r2SCAN+U shifted to the HSE06 gap run on NiO₄Ta (#109) finished: theoretical absorption onset relative to the band gap = 0.07 eV, direct absorption onset at α = 10 μm⁻¹ = 2.20 eV, α_dir(589 nm) = 0.088 per μm, η_max of an ideal 0.5 μm thick solar cell (direct transitions only) = 19.3 %
r2SCAN shifted to the HSE06 gap run on Ba₃O₉Pd₂Th (#164) finished: theoretical absorption onset relative to the band gap = 0.01 eV, direct absorption onset at α = 10 μm⁻¹ = 2.35 eV, α_dir(589 nm) = 7.0 per μm, η_max of an ideal 0.5 μm thick solar cell (direct transitions only) = 26.3 %
r2SCAN+rVV10 shifted to the HSE06 gap run on Br₂GeSc₂ (#166) finished: theoretical absorption onset relative to the band gap = 0.74 eV, direct absorption onset at α = 10 μm⁻¹ = 1.07 eV, η_max of an ideal 0.5 μm thick solar cell (direct transitions only) = 3.6 %
r2SCAN+rVV10 shifted to the HSE06 gap run on GaInMgSe₄ (#82) finished: theoretical absorption onset relative to the band gap = 0.02 eV, direct absorption onset at α = 10 μm⁻¹ = 3.37 eV, α_dir(589 nm) = 0.00 per μm, η_max of an ideal 0.5 μm thick solar cell (direct transitions only) = 11.5 %
r2SCAN+rVV10 shifted to the HSE06 gap run on Br₈In₂Np (#12) finished: theoretical absorption onset relative to the band gap = 0.33 eV, direct absorption onset at α = 10 μm⁻¹ = 3.88 eV, α_dir(589 nm) = 0.00 per μm, η_max of an ideal 0.5 μm thick solar cell (direct transitions only) = 9.6 %
r2SCAN+rVV10 shifted to the HSE06 gap run on Ba2S3 (I41md) finished: theoretical absorption onset relative to the band gap = 0.03 eV, direct absorption onset at α = 10 μm⁻¹ = 4.66 eV, α_dir(589 nm) = 0.00 per μm, η_max of an ideal 0.5 μm thick solar cell (direct transitions only) = 8.6 %
r2SCAN shifted to the HSE06 gap run on CsLiOs2O8 (C2/m) finished: theoretical absorption onset relative to the band gap = 0.09 eV, direct absorption onset at α = 10 μm⁻¹ = 2.51 eV, α_dir(589 nm) = 1.5 per μm, η_max of an ideal 0.5 μm thick solar cell (direct transitions only) = 17.4 %
r2SCAN+rVV10 shifted to the HSE06 gap run on Al2BiAs (I-42d) finished: theoretical absorption onset relative to the band gap = 0.16 eV, direct absorption onset at α = 10 μm⁻¹ = 2.48 eV, α_dir(589 nm) = 3.7 per μm, η_max of an ideal 0.5 μm thick solar cell (direct transitions only) = 27.4 %